{"formula": "Pt10ZnTiP2", "sg": "I4/mmm", "xc": "PET-MAD-S 1.6 (machine-learned potential)", "remark": "without LO-TO splitting", "highest zone-center phonon frequency [cm-1]": 335}
{"formula": "MoNa2O4", "sg": "Fd-3m", "xc": "r2SCAN", "distance to the next valence band [eV]": 0.00}
{"formula": "RbLuN4H8", "sg": "C2/c", "xc": "r2SCAN", "electrons per atom (filled shells, Rb 4p)": 6.0, "band centre from the valence band top (filled shells, Rb 4p) [eV]": -10.09, "electrons per atom (filled shells, Lu 5d)": 1.2, "band centre from the valence band top (filled shells, Lu 5d) [eV]": -2.40, "electrons per atom (filled shells, Lu 4f)": 14, "band centre from the valence band top (filled shells, Lu 4f) [eV]": -2.07}
{"formula": "Si0.4286N0.5714 glass", "case": "Pt_i defect, avg. over sites", "xc": "HSE06", "remark": "this method failed its lab check in oxides; a learned potential made the glass", "effective correlation energy U (charge +1) [eV]": -0.01, "effective correlation energy U (charge 0) [eV]": 2.72}
{"formula": "HfPu2Rb2Se6", "sg": "C2/m", "xc": "r2SCAN+rVV10", "nearest neighbours (Hf–Se) [Å]": 2.70, "nearest neighbours (Pu–Se) [Å]": 2.91, "nearest neighbours (Rb–Se) [Å]": 3.40}
{"formula": "BiCa3N", "sg": "P63/mmc", "case": "at T = 300 K", "xc": "r2SCAN+rVV10", "median speed (heat carriers along the best direction) [km/s]": 3.2, "median lifetime (heat carriers along the best direction) [ps]": 3.8}
{"formula": "CoP2O7", "sg": "C2", "case": "neutral Co_P defect, 30 atoms per supercell", "xc": "r2SCAN", "net spin moment of the cell [μB]": 9, "largest spin moment on one atom [μB]": 2.460}
{"formula": "PdAgRb2F6", "sg": "Fm-3m", "xc": "r2SCAN", "formation energy [eV/atom]": -2.13}
{"formula": "Al2CuAgS4", "sg": "I-42m", "xc": "r2SCAN", "electron Frohlich coupling": 0.404, "electron polaron binding [meV]": 21, "electron polaron mass [m_e]": 0.27, "hole Frohlich coupling": 0.869, "hole polaron binding [meV]": 44, "hole polaron mass [m_e]": 1.5}
{"formula": "Mo4Nd2TlLiO16", "sg": "C2/c", "case": "v_O defect, 8f (0.23, 0.16, 0.87)", "xc": "r2SCAN with HSE06 band edges", "unpaired electrons (charge +2)": 0.00, "unpaired electrons (charge +1)": 1, "unpaired electrons (charge 0)": 0.00, "unpaired electrons (charge -1)": 1}
{"formula": "Rh4Sn5", "sg": "P-4c2", "xc": "r2SCAN+rVV10", "volume [Å³/atom]": 19.5}
{"formula": "O66.67Si33.33 glass", "case": "v_O defect, avg. over sites", "xc": "HSE06", "remark": "this method failed its lab check; a learned potential made the glass; HSE06 spreads holes too much in silica", "effective correlation energy U (charge +1) [eV]": -1.25, "effective correlation energy U (charge 0) [eV]": 5.58, "effective correlation energy U (charge -1) [eV]": -0.43}
{"formula": "AlBeF5", "sg": "C2/c", "xc": "r2SCAN shifted to the HSE06 gap", "refractive index at long wavelengths": 1.35, "electronic permittivity": 1.83, "refractive index at 589 nm": 1.36, "birefringence at long wavelengths": 0.003, "birefringence at 589 nm": 0.003, "Abbe number": 160}
{"formula": "FeNi3Pt", "sg": "P-1", "xc": "r2SCAN", "field gradient Vzz (Fe) [×10²¹ V/m²]": -0.99}
{"formula": "Pt3Sr", "sg": "R-3m", "xc": "r2SCAN", "interband ε2 (0.5 eV)": 65, "interband ε2 (0.75 eV)": 45, "interband ε2 (1 eV)": 44, "interband ε2 (1.25 eV)": 37, "interband ε2 (1.5 eV)": 36, "interband ε2 (2 eV)": 22}
{"formula": "Ga20As44Se36 glass (at.%)", "xc": "r2SCAN+rVV10", "remark": "a learned potential made the glass; its conductivities tend to be high", "Cahill-Pohl minimum thermal conductivity at 300 K [W/(m K)]": 0.36, "Cahill-Pohl minimum thermal conductivity at high temperature [W/(m K)]": 0.37, "longitudinal speed of sound [km/s]": 2.80, "transverse speed of sound [km/s]": 1.54}
{"formula": "La4O4Se2S", "sg": "Amm2", "xc": "r2SCAN", "nearest neighbours (La–O) [Å]": 2.35, "nearest neighbours (Se–Se) [Å]": 2.48, "nearest neighbours (Se–S) [Å]": 3.08}
{"formula": "WMg3N4", "sg": "C2/m", "case": "under biaxial strain of -0.5% in the (001) plane", "xc": "r2SCAN", "mean electron effective mass [m_e]": 1.24}
{"formula": "AmBiCaBaO6", "sg": "P-1", "xc": "r2SCAN", "net magnetic moment [μB/atom]": 0.00}
{"formula": "UIBr6", "sg": "C2/m", "xc": "r2SCAN+rVV10", "sizes of spin moments (with spin-orbit coupling, U) [μB]": 1.09, "net spin moment (with spin-orbit coupling) [μB per formula unit]": 0.94}
{"formula": "CaBa2S3", "sg": "P-3m1", "xc": "r2SCAN+rVV10", "mean electron effective mass [m_e]": 0.44}
{"formula": "CoMn", "sg": "Pm-3m", "xc": "r2SCAN", "volume [Å³/atom]": 11.5}
{"formula": "TiBa2S4", "sg": "Pnma", "case": "Ta_Ti defect", "xc": "r2SCAN+rVV10 with HSE06 band edges", "remark": "further charges may be stable", "emission width at 300 K (hole capture at charge 0) [eV]": 0.37}
{"formula": "As2O5", "sg": "P41212", "xc": "r2SCAN", "hole mass (in the ab plane) [m_e]": 6.5, "hole mass (along c) [m_e]": 3.5}
{"formula": "orthorhombic AlInN2 (100) [wurtzite (11-20)] on tetragonal BaWO4 (001)", "xc": "r2SCAN+rVV10 with HSE06 band edges", "valence offset (film less substrate) [eV]": 2.50, "conduction offset (film less substrate) [eV]": -1.20}
{"formula": "Sn2AgZr", "sg": "P4/nmm", "xc": "PBEsol + spin-orbit coupling", "superconducting gap [meV]": 0.031, "London penetration depth [nm]": 60, "coherence length [nm]": 2400, "Sommerfeld coefficient with phonon enhancement [mJ/(K² mol of formula units)]": 6.5, "states of both spins at Fermi level [per eV per atom]": 0.50, "plasma energy [eV]": 3.9}
{"formula": "AlSc4N2S", "sg": "P-6m2", "xc": "r2SCAN", "formation energy [eV/atom]": -1.67}
{"formula": "PtAc3O6", "sg": "P2/m", "xc": "HSE06", "sizes of the largest moments within atomic spheres (Pt) [μB]": 0.47}
{"formula": "CsAsOF4", "sg": "P21/c", "case": "at T = 300 K", "xc": "r2SCAN", "lattice thermal conductivity [W/(m K)]": 0.53, "isotopically pure lattice thermal conductivity [W/(m K)]": 0.53, "lattice thermal conductivity in 100 nm grains [W/(m K)]": 0.50, "lattice thermal diffusivity [mm²/s]": 0.27, "isochoric heat capacity [MJ/(m³ K)]": 1.93, "heat capacity weighted anharmonic linewidth percent of frequency": 6.3}
{"formula": "Zn3CdO4", "sg": "Pmn21", "case": "electrons", "xc": "r2SCAN + spin-orbit coupling", "remark": "The undoped crystal's own electrons and holes change the coefficient by 10 μV/K or more up to 10¹⁸ per cm³ at 900 K, and the second set's often at heavier doping and lower temperature too. Those values hang on the gap, and on giving electrons and holes the same relaxation time. r2SCAN usually makes a gap too narrow. HSE06 gives these bands a gap of 1.98 eV", "Seebeck coefficient at 900 K (doping 1e+18 per cm³) [μV/K]": -371, "Seebeck coefficient at 900 K (doping 1e+19 per cm³) [μV/K]": -222, "Seebeck coefficient at 900 K (doping 1e+20 per cm³) [μV/K]": -85}
{"formula": "W2Li2O7", "sg": "P-1", "case": "at T = 600 K", "xc": "r2SCAN", "cubic forces at classical thermal displacements percent of harmonic": 21, "four phonon percent of heat carrying phonons scattering": 15, "tunnelling percent of conductivity": 25}
{"formula": "In3Gd5", "sg": "I4/mcm", "xc": "r2SCAN", "states at the Fermi level per eV per atom of its element (Gd 5d)": 0.84, "states at the Fermi level per eV per atom of its element (Gd 4f)": 0.030, "states at the Fermi level per eV per atom of its element (In 5s)": 0.023, "states at the Fermi level per eV per atom of its element (In 5p)": 0.54}